Sr2Pt3AgAs4 (P-4m2) | DFT (r2SCAN) | interband imaginary permittivity ε″ at 0.5 eV: 40 | interband imaginary permittivity ε″ at 0.75 eV: 29 | interband imaginary permittivity ε″ at 1 eV: 31 | interband imaginary permittivity ε″ at 1.25 eV: 34 | interband imaginary permittivity ε″ at 1.5 eV: 22 | interband imaginary permittivity ε″ at 2 eV: 8.2
Na5Nd4Ge4O16F (I-4) | DFT (r2SCAN) | bulk modulus divided by modulus of rigidity: 2.33 | longitudinal sound velocity: 5.35 km s⁻¹ | shear sound velocity: 2.80 km s⁻¹ | average elastic wave velocity vm: 3.13 km s⁻¹ | Debye temperature θD: 389 K | lower limit of lattice thermal conductivity: 1.1 W m-1 K-1
SrLa3Rh4O12 (Pm) | DFT (r2SCAN) | density of electronic states at εF: 0.35 per eV per atom
Sc4W2In3C3 (C2/c) | DFT (r2SCAN) | indium 5p occupation number per atom: 2.3 | EF-referenced center of mass of the occupied In 5p partial DOS: -2.74 eV | carbon 2p occupation number per atom: 3.3 | EF-referenced center of mass of the occupied C 2p partial DOS: -3.78 eV